Calculated properties

Crystal; Space group; Method; Result
La2Pt4Zn3Sn; #115; r²SCAN; "shortest Pt–Zn bond length 2.48 angstrom; shortest Pt–Sn bond length 2.65 angstrom; shortest La–Zn bond length 3.31 angstrom"
CsGaH; #12; r2SCAN+rVV10; "shortest Ga–H bond length 1.64 angstrom; shortest Cs–H bond length 3.10 angstrom"